Computed values

| compound | space group | functional | result |
|---|---|---|---|
| HgIn | I41md | r2SCAN, from the optical spectrum | free-carrier plasma frequency ωp 7.61 eV |
| HfFeRuGe | F-43m | r²SCAN | energy above the ground-state hull 227 meV per atom; cohesive energy 5.69 eV/atom; ρ 11.98 g/cm3; E_form (SOC) -0.388 eV/atom |
| Tl2TiBrCl5 | I4mm | HSE | computed Eg^dir 3.01 eV; computed energy gap including spin-orbit interaction 2.69 eV; computed direct band gap with SOC 2.92 eV |
| BaRhPdSn2 | P4/nmm | r²SCAN | CIE L* 79; CIELAB red-green coordinate a* -1; CIE b* 8; chroma in the CIE L*a*b* colour space 8 |